| compound | space group | system | method | result |
|---|---|---|---|---|
| V5Mo | P-3m1 | +2.4% biaxial strain in the (0001) plane | r²SCAN | cell length a 4.354 angstrom; unit-cell edge length c 5.014 angstrom; volumetric mass density 7.072 g/cc; average distance from each atom to its closest neighbor 2.467 angstrom; minimum first-shell distance around V 2.446 angstrom; distance from V to its farthest first-shell neighbor 3.053 angstrom |
| BaGe | I41/amd | - | r²SCAN | real permittivity ε′ at 633 nm 8.1; imaginary part of the dielectric function at 633 nm 13 |